{"formula": "weberite-type Na2Te2O7", "case": "T = 300 K", "xc": "r2SCAN", "κ_L [W/(m K)]": 2.9, "k_L (no isotope scattering) [W/(m K)]": 2.9, "κ_L at 100 nm grain size [W/(m K)]": 2.3, "phonon thermal diffusivity D_ph [mm²/s]": 1.1, "constant-volume heat capacity [MJ/(m³ K)]": 2.54, "heat-capacity-weighted anharmonic linewidth-to-frequency ratio in percent": 3.4}
{"formula": "tetragonal Zn2GaPN4", "sg": "I-4", "case": "T = 600 K", "xc": "r2SCAN", "κ_L [W/(m K)]": 18, "k_L (no isotope scattering) [W/(m K)]": 19, "κ_L at 100 nm grain size [W/(m K)]": 8.6, "phonon thermal diffusivity D_ph [mm²/s]": 5.3, "constant-volume heat capacity [MJ/(m³ K)]": 3.45, "heat-capacity-weighted anharmonic linewidth-to-frequency ratio in percent": 1.7}
{"formula": "tetragonal Sn3O4", "sg": "P4_2/mbc", "case": "T = 300 K", "xc": "r2SCAN", "κ_L [W/(m K)]": 7.1, "k_L (no isotope scattering) [W/(m K)]": 7.3, "κ_L at 100 nm grain size [W/(m K)]": 3.8, "phonon thermal diffusivity D_ph [mm²/s]": 3.5, "constant-volume heat capacity [MJ/(m³ K)]": 2.02, "heat-capacity-weighted anharmonic linewidth-to-frequency ratio in percent": 1.7}
{"formula": "trigonal SrVSeO6", "sg": "P-31c", "case": "T = 600 K", "xc": "r2SCAN", "a-axis lattice thermal conductivity [W/(m K)]": 2.9, "b-direction phonon thermal conductivity k_ph [W/(m K)]": 2.9, "LTC along the c-axis [W/(m K)]": 1.8}
{"formula": "trigonal ZnPtTeO6", "sg": "P-31c", "case": "T = 600 K", "xc": "r2SCAN", "a-axis lattice thermal conductivity [W/(m K)]": 5.6, "b-direction phonon thermal conductivity k_ph [W/(m K)]": 5.6, "LTC along the c-axis [W/(m K)]": 2.7}
{"formula": "ScAl(BO3)2", "sg": "R-3", "case": "at 300 K", "xc": "r2SCAN", "a-axis lattice thermal conductivity [W/(m K)]": 23, "b-direction phonon thermal conductivity k_ph [W/(m K)]": 23, "LTC along the c-axis [W/(m K)]": 20}
{"formula": "hexagonal Sc2O2S", "sg": "P6_3/mmc", "case": "T = 600 K", "xc": "r2SCAN", "a-axis lattice thermal conductivity [W/(m K)]": 7.8, "b-direction phonon thermal conductivity k_ph [W/(m K)]": 7.8, "LTC along the c-axis [W/(m K)]": 5.5}
{"formula": "BeSnAsP", "sg": "I212121", "case": "at 300 K", "xc": "r2SCAN", "a-axis lattice thermal conductivity [W/(m K)]": 25, "b-direction phonon thermal conductivity k_ph [W/(m K)]": 26, "LTC along the c-axis [W/(m K)]": 23}
{"formula": "monoclinic InCrCl6", "sg": "C2", "case": "T = 300 K", "xc": "r2SCAN+U+rVV10", "κ_L [W/(m K)]": 3.2, "k_L (no isotope scattering) [W/(m K)]": 3.3, "κ_L at 100 nm grain size [W/(m K)]": 2.2, "phonon thermal diffusivity D_ph [mm²/s]": 2.1, "constant-volume heat capacity [MJ/(m³ K)]": 1.56, "heat-capacity-weighted anharmonic linewidth-to-frequency ratio in percent": 1.6}
{"formula": "triclinic MgV4O10", "sg": "P-1", "case": "T = 300 K", "xc": "r2SCAN+U", "a-axis lattice thermal conductivity [W/(m K)]": 7.7, "b-direction phonon thermal conductivity k_ph [W/(m K)]": 9.5, "LTC along the c-axis [W/(m K)]": 9.5}
{"formula": "orthorhombic Li3MnO4", "sg": "Pmn2_1", "case": "T = 300 K", "xc": "r2SCAN+U", "κ_L [W/(m K)]": 15, "k_L (no isotope scattering) [W/(m K)]": 15, "κ_L at 100 nm grain size [W/(m K)]": 10, "phonon thermal diffusivity D_ph [mm²/s]": 5.3, "constant-volume heat capacity [MJ/(m³ K)]": 2.86, "heat-capacity-weighted anharmonic linewidth-to-frequency ratio in percent": 1.3}
{"formula": "tetragonal SmBi2O4Cl", "sg": "P4/mmm", "case": "T = 600 K", "xc": "r2SCAN", "κ_L [W/(m K)]": 3.0, "k_L (no isotope scattering) [W/(m K)]": 3.0, "κ_L at 100 nm grain size [W/(m K)]": 2.6, "phonon thermal diffusivity D_ph [mm²/s]": 1.3, "constant-volume heat capacity [MJ/(m³ K)]": 2.31, "heat-capacity-weighted anharmonic linewidth-to-frequency ratio in percent": 6.9}
{"formula": "monoclinic La3ONS2", "sg": "C2/m", "case": "T = 300 K", "xc": "r2SCAN", "κ_L [W/(m K)]": 4.9, "k_L (no isotope scattering) [W/(m K)]": 4.9, "κ_L at 100 nm grain size [W/(m K)]": 3.2, "phonon thermal diffusivity D_ph [mm²/s]": 3.1, "constant-volume heat capacity [MJ/(m³ K)]": 1.60, "heat-capacity-weighted anharmonic linewidth-to-frequency ratio in percent": 1.6}
{"formula": "KSb(PO4)2", "sg": "R-3", "case": "at 300 K", "xc": "r2SCAN", "κ_L [W/(m K)]": 2.1, "k_L (no isotope scattering) [W/(m K)]": 2.1, "κ_L at 100 nm grain size [W/(m K)]": 1.7, "phonon thermal diffusivity D_ph [mm²/s]": 1.1, "constant-volume heat capacity [MJ/(m³ K)]": 1.97, "heat-capacity-weighted anharmonic linewidth-to-frequency ratio in percent": 4.1}
{"formula": "monoclinic La2PN", "sg": "P2/c", "case": "T = 300 K", "xc": "r2SCAN", "κ_L [W/(m K)]": 3.3, "k_L (no isotope scattering) [W/(m K)]": 3.3, "κ_L at 100 nm grain size [W/(m K)]": 2.1, "phonon thermal diffusivity D_ph [mm²/s]": 2.1, "constant-volume heat capacity [MJ/(m³ K)]": 1.54, "heat-capacity-weighted anharmonic linewidth-to-frequency ratio in percent": 2.3}
{"formula": "Ta2GaC MAX phase", "sg": "P6_3/mmc", "case": "T = 600 K", "xc": "r2SCAN", "remark": "metallic, and in good metals electrons carry most of the heat; by r2SCAN, their part is 38 W/(m K) at 300 K; the lattice part leaves out scattering by electrons, so may be too high", "κ_L [W/(m K)]": 9.0, "k_L (no isotope scattering) [W/(m K)]": 9.1, "κ_L at 100 nm grain size [W/(m K)]": 6.5, "phonon thermal diffusivity D_ph [mm²/s]": 3.3, "constant-volume heat capacity [MJ/(m³ K)]": 2.77, "heat-capacity-weighted anharmonic linewidth-to-frequency ratio in percent": 1.3}